Simulation summary

Task: estimate the DFT-r2SCAN result for Al$_2$Co$_3$Y [#191].
Answer: E$_{hull}$ 50 meV atom⁻¹, cohesive energy E$_c$ 4.60 eV/atom, electronic DOS g(E$_F$) 0.53 per eV per atom, band value of the electronic specific heat coefficient 7.44 mJ/(mol K²) and crystal density 5.94 g/cm³

Q: What does DFT-r2SCAN give for Ga$_4$Rh$_5$Cr [#47]?
A: The E$_{hull}$ is 32 meV atom⁻¹, the cohesive energy E$_c$ is 4.83 eV/atom, the electronic DOS g(E$_F$) is 0.42 per eV per atom, the band value of the electronic specific heat coefficient is 9.9 mJ/(mol K²) and the crystal density is 10.31 g/cm³.

Task: estimate the DFT-r2SCAN result for ZnPd$_2$Mg$_4$ [#123].
Answer: E$_{hull}$ 92 meV atom⁻¹, cohesive energy E$_c$ 2.76 eV/atom, electronic DOS g(E$_F$) 0.30 per eV per atom, band value of the electronic specific heat coefficient 4.97 mJ/(mol K²) and crystal density 4.91 g/cm³

Q: What does PBEsol+DMFT give for Ir$_3$Ti [#166]?
A: The electronic specific-heat coefficient γ is 6.816 mJ/(mol K²).

Task: estimate the DFT-r2SCAN result for BaSO4-type sodium tetrahydroborate (NaBH4).
Answer: C$_V$,m at 50 K 14.4 J/(mol K), C$_V$,m at 100 K 36.6 J/(mol K), C$_V$,m at 200 K 59.4 J/(mol K), C$_V$,m at 298 K 71.4 J/(mol K), C$_V$,m at 600 K 97.8 J/(mol K) and C$_V$,m at 1000 K 120.0 J/(mol K)
When NaBH4 (Fm-3m) is measured, the heat capacity is 20.67 cal/(mol K) (298 K).

Q: What does PBEsol+DMFT give for L21 Co$_2$TiSi?
A: The electronic specific-heat coefficient γ is 20.564 mJ/(mol K²).

Task: estimate the r2SCAN, harmonic result for ScAlCO [R-3m].
Answer: r2SCAN first phonon gap ω$_{top}$/ω$_{bottom}$ (no gap = 1) 1, zero-point energy E$_{ZP}$ from r2SCAN phonons 78.1 meV atom⁻¹ and DFT (r2SCAN) vibrational entropy at T = 298 K 58.0 J/(mol K)

Task: estimate the PBEsol+DMFT result for Ru$_2$ZrGe$_2$ [#139].
Answer: electronic specific-heat coefficient γ 4.485 mJ/(mol K²)

Task: estimate the DFT-r2SCAN result for ScY$_2$Ca [#123].
Answer: E$_{hull}$ 75 meV atom⁻¹, cohesive energy E$_c$ 3.51 eV/atom, electronic DOS g(E$_F$) 0.46 per eV per atom, band value of the electronic specific heat coefficient 4.28 mJ/(mol K²) and crystal density 3.24 g/cm³

Q: What does PBEsol+DMFT give for Rh$_2$IrTe$_3$S$_6$ [#12]?
A: The electronic specific-heat coefficient γ is 8.12 mJ/(mol K²).

Task: estimate the DFT-r2SCAN result for In$_6$MgSc$_5$ [#71].
Answer: E$_{hull}$ 23 meV atom⁻¹, cohesive energy E$_c$ 3.51 eV/atom, electronic DOS g(E$_F$) 0.49 per eV per atom, band value of the electronic specific heat coefficient 13.9 mJ/(mol K²) and crystal density 5.85 g/cm³

Task: estimate the PBEsol+DMFT result for CuNi$_2$Co [#166].
Answer: electronic specific-heat coefficient γ 49.52 mJ/(mol K²)

Task: estimate the DFT-r2SCAN result for Zn$_5$Pd$_4$Ru [#47].
Answer: E$_{hull}$ 41 meV atom⁻¹, cohesive energy E$_c$ 3.46 eV/atom, electronic DOS g(E$_F$) 0.29 per eV per atom, band value of the electronic specific heat coefficient 6.9 mJ/(mol K²) and crystal density 10.26 g/cm³

Q: What does DFT-r2SCAN give for calcium ruthenium trioxide (CaRuO$_3$) [#63] (remark: doubtful: a missing or small moment may come from starting with too little spin, or none)?
A: The constant-pressure heat capacity at 300 K is 101.70 J/(mol K) and the S at 298.15 K is 93.70 J/(mol K).

Q: What does DFT-r2SCAN give for AcRhAsN [P4/nmm]?
A: The E$_{hull}$ is 0.0 meV atom⁻¹, the cohesive energy E$_c$ is 5.18 eV/atom, the electronic DOS g(E$_F$) is 0.39 per eV per atom, the band value of the electronic specific heat coefficient is 3.72 mJ/(mol K²), the crystal density is 9.60 g/cm³ and the ΔE$_f$ with SOC is -1.016 eV/atom.

Q: What does DFT-r2SCAN give for AlTa$_2$C MAX phase?
A: The vib. entropy (50 K) is 5.6 J/(mol K), the vib. entropy (100 K) is 26.0 J/(mol K), the vib. entropy (200 K) is 64.8 J/(mol K), the vib. entropy (298 K) is 94.8 J/(mol K), the vib. entropy (600 K) is 156.4 J/(mol K) and the vib. entropy (1000 K) is 205.2 J/(mol K).

Task: estimate the DFT-r2SCAN result for InPt$_4$Ba$_2$As$_3$ [#115].
Answer: E$_{hull}$ 136 meV atom⁻¹, cohesive energy E$_c$ 4.58 eV/atom, electronic DOS g(E$_F$) 0.58 per eV per atom, band value of the electronic specific heat coefficient 13.7 mJ/(mol K²), crystal density 10.64 g/cm³ and ΔE$_f$ with SOC -0.775 eV/atom

Q: What does DFT-r2SCAN give for Co$_{17}$Ca$_2$ [#166]?
A: The cohesive energy E$_c$ is 4.40 eV/atom, the electronic DOS g(E$_F$) is 0.71 per eV per atom, the band value of the electronic specific heat coefficient is 31.5 mJ/(mol K²) and the crystal density is 7.45 g/cm³.

Q: What does PBEsol+DMFT give for lithium ruthenate (Li$_2$RuO$_3$) [#12]?
A: The electronic specific-heat coefficient γ is 26.100 mJ/(mol K²).

Q: What does r2SCAN+U+rVV10 give for NiCu$_2$RbCl$_8$ [#147]?
A: The E$_{hull}$ is 132 meV atom⁻¹, the electronic DOS g(E$_F$) is 0.48 per eV per atom, the band value of the electronic specific heat coefficient is 13.6 mJ/(mol K²) and the crystal density is 3.37 g/cm³.

Q: What does r2SCAN+U give for V$_3$SrTl$_2$F$_{12}$ [#12]?
A: The E$_{hull}$ is 11 meV atom⁻¹, the electronic DOS g(E$_F$) is 0.21 per eV per atom, the band value of the electronic specific heat coefficient is 8.8 mJ/(mol K²), the crystal density is 5.20 g/cm³ and the ΔE$_f$ with SOC is -3.067 eV/atom.

Task: estimate the DFT-r2SCAN result for lithium orthotellurate (Li$_6$TeO$_6$) [#148].
Answer: vib. entropy (50 K) 6 J/(mol K), vib. entropy (100 K) 32 J/(mol K), vib. entropy (200 K) 112 J/(mol K), vib. entropy (298 K) 194 J/(mol K), vib. entropy (600 K) 382 J/(mol K) and vib. entropy (1000 K) 538 J/(mol K)

Q: What does PBEsol+DMFT give for titanium diselenide (TiSe$_2$) [#166]?
A: The electronic specific-heat coefficient γ is 1.773 mJ/(mol K²).

Task: estimate the DFT-r2SCAN result for NiRh4In5 [P4/mmm].
Answer: E$_{hull}$ 26 meV atom⁻¹, cohesive energy E$_c$ 4.27 eV/atom, electronic DOS g(E$_F$) 0.38 per eV per atom, band value of the electronic specific heat coefficient 9.0 mJ/(mol K²) and crystal density 10.71 g/cm³

Q: What does DFT-r2SCAN give for ScHfSb [I4/mmm]?
A: The E$_{hull}$ is 33 meV atom⁻¹, the cohesive energy E$_c$ is 5.05 eV/atom, the electronic DOS g(E$_F$) is 0.92 per eV per atom, the band value of the electronic specific heat coefficient is 6.48 mJ/(mol K²), the crystal density is 8.42 g/cm³ and the ΔE$_f$ with SOC is -0.738 eV/atom.

Task: estimate the DFT-r2SCAN result for Zn$_2$Mg$_4$La [#136].
Answer: E$_{hull}$ 18 meV atom⁻¹, cohesive energy E$_c$ 2.15 eV/atom, electronic DOS g(E$_F$) 0.46 per eV per atom, band value of the electronic specific heat coefficient 7.56 mJ/(mol K²) and crystal density 3.87 g/cm³

Q: What does PBEsol+DMFT give for ordered Sr$_{0.5}$Ca$_{0.5}$RuSi$_{0.25}$Ge$_{0.75}$ [#107] (+0.8% biaxial strain in the (001) plane)?
A: The electronic specific-heat coefficient γ is 2.592 mJ/(mol K²).

Q: What does DFT-r2SCAN give for Cs2Cd3ScF12 [R-3m]?
A: The E$_{hull}$ is 41 meV atom⁻¹, the cohesive energy E$_c$ is 3.92 eV/atom, the electronic DOS g(E$_F$) is 0.12 per eV per atom, the band value of the electronic specific heat coefficient is 4.9 mJ/(mol K²) and the crystal density is 4.23 g/cm³.

Q: What does DFT-r2SCAN give for ordered Hf$_{0.5}$Zr$_{0.5}$Pt$_3$ [#194]?
A: The E$_{hull}$ is 3 meV atom⁻¹, the cohesive energy E$_c$ is 6.90 eV/atom, the electronic DOS g(E$_F$) is 0.10 per eV per atom, the band value of the electronic specific heat coefficient is 0.96 mJ/(mol K²), the crystal density is 18.47 g/cm³ and the ΔE$_f$ with SOC is -1.100 eV/atom.

Task: estimate the r2SCAN+U result for TiCr$_2$Sr$_3$O$_9$ [#5].
Answer: C$_V$,m at 50 K 42 J/(mol K), C$_V$,m at 100 K 125 J/(mol K), C$_V$,m at 200 K 238 J/(mol K), C$_V$,m at 298 K 296 J/(mol K), C$_V$,m at 600 K 350 J/(mol K) and C$_V$,m at 1000 K 364 J/(mol K)

Q: What does PBEsol+DMFT give for a (110) film of Cu$_4$Ni (about 8 Å thick ({210} on the underlying cubic axes), with Ru for the outermost Cu)?
A: The electronic specific-heat coefficient γ is 81.45 mJ/(mol K²).

Task: estimate the DFT-r2SCAN result for AuCoMn$_4$N$_2$ [#187].
Answer: E$_{hull}$ 128 meV atom⁻¹, cohesive energy E$_c$ 4.16 eV/atom, electronic DOS g(E$_F$) 0.42 per eV per atom, band value of the electronic specific heat coefficient 8.00 mJ/(mol K²), crystal density 8.86 g/cm³ and ΔE$_f$ with SOC -0.339 eV/atom